DFT results

[HSE06 hybrid DFT] C₂GaNb₃ (#194): volume of the conventional unit cell (12 atoms) = 157.9 Å³
[PBE+D3(BJ)] AsClCuGa (#160): volume of the conventional unit cell (hexagonal axes, 12 atoms) = 213.5 Å³